Simulation summary

When Cu3Sn (ε) is measured, the formation enthalpy is -31 kJ/mol (298 K). vdW-DF3-opt1 predicts that Cu3Sn intermetallic (I4/mmm, no. 139) has a heat of formation of 0.05 eV/atom. r2SCAN+U gives SrLaMnTiO6 (Pc, no. 7) a heat of formation of -3.21 eV/atom. vdW-DF3-opt2 gives MgGa8 intermetallic (I4/mmm, no. 139) a heat of formation of -0.03 eV/atom. DFT (r2SCAN) predicts that 9R-BaRuO3 (R-3m) has a heat of formation of -2.04 eV/atom.